Computed values

PbS(100) with a Ca₄P₂O(001) overlayer; r2SCAN+rVV10 with HSE06 band edges; barrier height for holes going from Ca₄P₂O to PbS: -0.73 eV
Pnma SrZrO3(010) on Fm-3m CrN(100); r2SCAN+rVV10 with HSE06 band edges; barrier height for holes going from SrZrO₃ to CrN: -2.97 eV; barrier height for electrons going from CrN to SrZrO₃: 0.72 eV
ZnSnAs₂(110) with a CdSnAs₂(110) overlayer; r2SCAN+rVV10 with HSE06 band edges (remark: not checked against measurements); barrier height for holes going from CdSnAs₂ to ZnSnAs₂: 0.03 eV; barrier height for electrons going from ZnSnAs₂ to CdSnAs₂: -0.43 eV
SrBr₂(001) with a KF(100) overlayer; r2SCAN+rVV10 with HSE06 band edges; barrier height for holes going from KF to SrBr₂: -2.21 eV; barrier height for electrons going from SrBr₂ to KF: 0.681 eV
SrZnO₂(101) with a MgSiAs₂(110) overlayer; r2SCAN+rVV10 with HSE06 band edges; barrier height for holes going from MgSiAs₂ to SrZnO₂: 1.47 eV; barrier height for electrons going from SrZnO₂ to MgSiAs₂: -0.628 eV
SrTiO₃(100) with a cubic ZnS(110) overlayer, lattice match 3; r2SCAN+rVV10 with HSE06 band edges; barrier height for holes going from ZnS to SrTiO₃: 1.69 eV; barrier height for electrons going from SrTiO₃ to ZnS: 1.76 eV
ScF₃(100) with a Mg₂NF(001) overlayer; r2SCAN+rVV10 with HSE06 band edges; barrier height for holes going from Mg₂NF to ScF₃: 6.24 eV; barrier height for electrons going from ScF₃ to Mg₂NF: 1.12 eV
SrV₂O₆(100) with a hexagonal MoTe₂(0001) overlayer; r2SCAN+rVV10 with HSE06 band edges; barrier height for holes going from MoTe₂ to SrV₂O₆: 3.24 eV; barrier height for electrons going from SrV₂O₆ to MoTe₂: 0.24 eV
hexagonal CdS(101̄0) with a Cs₂S₃(110) overlayer; r2SCAN+rVV10 with HSE06 band edges; barrier height for holes going from Cs₂S₃ to CdS: 0.933 eV; barrier height for electrons going from CdS to Cs₂S₃: 1.16 eV
CuCl(100) with a cubic ZnS(100) overlayer, lattice match 2; r2SCAN+rVV10 with HSE06 band edges (remark: not checked against measurements); barrier height for holes going from ZnS to CuCl: -1.25 eV; barrier height for electrons going from CuCl to ZnS: -0.21 eV
GaP(110) with a SnWO₄(010) overlayer; r2SCAN+rVV10 with HSE06 band edges; barrier height for holes going from SnWO₄ to GaP: -0.362 eV; barrier height for electrons going from GaP to SnWO₄: -0.797 eV
MoSe₂(0001) with a CoCr₂O₄(111) overlayer; r2SCAN+rVV10 with HSE06 band edges; barrier height for holes going from CoCr₂O₄ to MoSe₂: -0.860 eV; barrier height for electrons going from MoSe₂ to CoCr₂O₄: 1.59 eV
R-3c LaAlO3(10-11) on R-3m GaGeTe(0001), fit 2; r2SCAN+rVV10 with HSE06 band edges; barrier height for holes going from LaAlO₃ to GaGeTe: -2.40 eV; barrier height for electrons going from GaGeTe to LaAlO₃: 2.04 eV
YOF(0001) with a Cs₂O(0001) overlayer; r2SCAN+rVV10 with HSE06 band edges; barrier height for holes going from Cs₂O to YOF: 5.06 eV; barrier height for electrons going from YOF to Cs₂O: 0.67 eV
GaP(110) with a LaNbO₄(010) overlayer; r2SCAN+rVV10 with HSE06 band edges; barrier height for holes going from LaNbO₄ to GaP: -3.33 eV; barrier height for electrons going from GaP to LaNbO₄: -0.283 eV
tetragonal HfO₂(100) with a Zn₂PN₃(100) overlayer; r2SCAN+rVV10 with HSE06 band edges; barrier height for holes going from Zn₂PN₃ to HfO₂: 1.65 eV; barrier height for electrons going from HfO₂ to Zn₂PN₃: -0.44 eV